| Crystal | Space group | Functional | Result |
|---|---|---|---|
| Pb₂Mg₃₁Zr₁₅O₆₄ | Pm | r2SCAN meta-GGA | unit-cell volume (Z = 1) 1462 Å³ |
| NbZr₂SiC₄ | P3m1 | DFT (PBEsol) | unit-cell volume (8 atoms) 112.4 Å³ |